{"formula": "Pt2GeSi", "sg": "P21/m", "xc": "DFT (r2SCAN)", "unit-cell volume (8 atoms) [Å³]": 126.2}
{"formula": "Mn2Fe3Al3", "sg": "I4/mmm", "xc": "DFT (r2SCAN)", "volume of the unit cell (Z = 4) [Å³]": 407.7, "volume per atom [Å³]": 12.74}